[r²SCAN+DMFT at 600 K with a fixed double counting, paramagnetic] zirconium iron germanide Zr2Fe3Ge in P63/mmc: gap in the paramagnetic DMFT spectral function = 0.0 eV, largest single-axis instantaneous local moment from dynamical mean-field theory = 2.03 Bohr magnetons, long-lived local magnetic moment (DMFT) = 1.09 Bohr magnetons